Task: estimate the r2SCANh result for CdHfF6 (space group Fm-3m, no. 225).
Answer: median energy of the optical transitions 14.45 eV

Task: estimate the HSE06+BSE result for cubic CaTiO3.
Answer: median energy of the optical transitions 6.047 eV